Computed values

Formula & Space group & Functional & Result \\
\hline
Au$_{2}$CrAl & I4/mmm & r2SCAN & cell volume (8 atoms) 129.6 Å³ \\
La$_{2}$PdAs$_{2}$ & P6$_{3}$/mmc & PBEsol & unit cell volume 244.9 Å³; number of formula units Z 2 \\